Simulation summary

[r2SCAN] BaNi6Al12 in R-3m: electrons per atom (filled shells, Ba 5p) = 5.9, band centre from the Fermi level (filled shells, Ba 5p) = -13.91 eV, electrons per atom (filled shells, Ni 3d) = 9.0, band centre from the Fermi level (filled shells, Ni 3d) = -2.74 eV, electrons per atom (filled shells, Al 3p) = 2.3, band centre from the Fermi level (filled shells, Al 3p) = -4.05 eV
[r2SCAN] Sc2Fe5CoB2 in P4/mbm: electrons per atom (filled shells, Sc 3d) = 2.0, band centre from the Fermi level (filled shells, Sc 3d) = -2.50 eV, electrons per atom (filled shells, Fe 3d) = 6.8, band centre from the Fermi level (filled shells, Fe 3d) = -2.79 eV, electrons per atom (filled shells, Co 3d) = 7.7, band centre from the Fermi level (filled shells, Co 3d) = -2.94 eV
[r2SCAN+U] Zn2CoTeO6 in C2/c: electrons per atom (filled shells, Te 5p) = 1.2, band centre from the valence band top (filled shells, Te 5p) = -6.37 eV, electrons per atom (filled shells, O 2p) = 5.2, band centre from the valence band top (filled shells, O 2p) = -3.52 eV
[r2SCAN] Ce(IO3)3 in P2_1/c: electrons per atom (filled shells, Ce 5d) = 1.0, band centre from the valence band top (filled shells, Ce 5d) = -5.88 eV, electrons per atom (filled shells, Ce 4f) = 1.2, band centre from the valence band top (filled shells, Ce 4f) = -0.33 eV, electrons per atom (filled shells, I 5p) = 2.1, band centre from the valence band top (filled shells, I 5p) = -7.78 eV
[r2SCAN] Pt9ZnAl2 in P4/mmm: electrons per atom (filled shells, Pt 5d) = 9.0, band centre from the Fermi level (filled shells, Pt 5d) = -3.53 eV, electrons per atom (filled shells, Zn 3d) = 10, band centre from the Fermi level (filled shells, Zn 3d) = -7.08 eV, electrons per atom (filled shells, Al 3p) = 2.1, band centre from the Fermi level (filled shells, Al 3p) = -5.05 eV
[r2SCAN+rVV10] C16H12N4S2 in P-1: electrons per atom (filled shells, C 2p) = 2.6, band centre from the valence band top (filled shells, C 2p) = -5.48 eV, electrons per atom (filled shells, H 1s) = 0.6, band centre from the valence band top (filled shells, H 1s) = -6.82 eV, electrons per atom (filled shells, N 2p) = 3.6, band centre from the valence band top (filled shells, N 2p) = -5.21 eV
[r2SCAN] Ti2FeRu in Fm-3m: electrons per atom (filled shells, Ti 3d) = 2.8, band centre from the Fermi level (filled shells, Ti 3d) = -2.61 eV, electrons per atom (filled shells, Fe 3d) = 7.0, band centre from the Fermi level (filled shells, Fe 3d) = -1.90 eV, electrons per atom (filled shells, Ru 4d) = 7.4, band centre from the Fermi level (filled shells, Ru 4d) = -3.28 eV
[r2SCAN+rVV10] C15H11IO4 in P-1: electrons per atom (filled shells, C 2p) = 2.7, band centre from the valence band top (filled shells, C 2p) = -5.09 eV, electrons per atom (filled shells, H 1s) = 0.7, band centre from the valence band top (filled shells, H 1s) = -5.75 eV, electrons per atom (filled shells, O 2p) = 4.4, band centre from the valence band top (filled shells, O 2p) = -4.22 eV